DFT results

Crystal & Space group & Method & Remark & Net moment per formula unit [μB] \\
\hline
AuFeV2O7 & C2 & PBE & another spin order may be lower & 5.00 \\
Ta-Mn-Fe-Ir compound TaMnFeIr & F$\bar{4}$3m & r2SCAN & - & 5.02 \\
Ni7Ga4Si3 & R3 & r2SCAN & - & 0.00 \\
La9Cr2Ti4N18 & C2/m & r2SCAN & the magnetic order is undecided & 0.75 \\
CrSn2 & P6222 & HSE06 & not the ground state & 4.20 \\
Li-Sc-Sn compound LiSc$_4$Sn$_3$ & P$\bar{3}$1m & PBE & - & 0.00 \\
Rb2PdCl4 & P4/mmm & r²SCAN+rVV10 & - & 0.00 \\
scheelite calcium tungstate & - & HSE06 & - & 0.00 \\
La$_2$IrO$_6$ (lanthanum iridium oxide) & P2$_1$/c & r2SCAN & - & 0.00 \\
Hf-Fe-Cu compound Hf$_4$FeCu$_3$ & P4/mmm & LDA & - & 0.43 \\
Zr-Mn-Sn compound ZrMn$_6$Sn$_6$ & P6/mmm & r2SCAN & - & 0.00 \\
LaTcRh2Si2 & Cmmm & r2SCAN & - & 0.00 \\
Li-Ga compound Li$_{13}$Ga$_5$ & P$\bar{3}$m1 & PBE & - & 0.00 \\
Ag$_3$VO$_4$ (silver orthovanadate) & R3c & r2SCAN & - & 0.00 \\
Zr-Cr-Fe compound ZrCrFe & Cmcm & r2SCAN & - & 1.78 \\
HfCuGe (hafnium copper germanide) & I4/mmm & r2SCAN & - & 0.00 \\
YGeB & I4$_1$md & r2SCAN & - & 0.00 \\
Hf$_{36}$RhSn$_{18}$P$_{17}$ (hafnium rhodium tin phosphide) & P$\bar{3}$m1 & r2SCAN & - & 0.00 \\
Gd$_3$Te$_2$F$_4$ & I4/mmm & PBEsol & another spin order may be lower & 20.19 \\
VSe$_2$ (vanadium diselenide) & P$\bar{3}$m1 & WC & - & 0.00 \\
SrMg3Ag2 & P6/mmm & r2SCAN & - & 0.00 \\
Fe$_6$O (iron oxide) & P$\bar{3}$1m & TM & another spin order may be lower & 16.48 \\
Pd-Be compound PdBe$_2$ & Fddd & r2SCAN & - & 0.00 \\
HfGeO4 & I41/a & r²SCANh & - & 0.00 \\
La$_2$I$_3$ (lanthanum iodide) & P$\bar{3}$m1 & r²SCAN+rVV10 & the magnetic order is undecided & 0.00 \\
FeGa$_3$N$_4$ (iron gallium nitride) & Pmm2 & r2SCAN & - & 0.00 \\
Tl$_2$FeO$_5$ (thallium iron oxide) & C2/c & r²SCAN+U & - & 0.00 \\
Bi$_2$TeO$_6$ & R$\bar{3}$ & r²SCAN+D3 & - & 0.00 \\
SrIr3Ga2 & P6/mmm & r2SCAN & - & 0.00 \\
W2Co3Cu & R-3m & r2SCAN & another spin order may be lower & 6.45 \\
MnRuBr6 & C2/m & LDA & another spin order may be lower & 5.83 \\
BiPt$_2$Te$_3$ (bismuth platinum telluride) & P$\bar{3}$m1 & r2SCAN & - & 0.00 \\